zinc-blende MgSe (space group F-43m), temperature: 300, grain: 20, mass of: Se, mass: 32.1
functional: Boltzmann equation in r2SCAN, with Se's mass set to 32.1
mean lattice thermal conductivity in grains of 20 nm at 300 K by the Boltzmann equation in r2SCAN, with one element's mass changed: 7.32 W/(m K)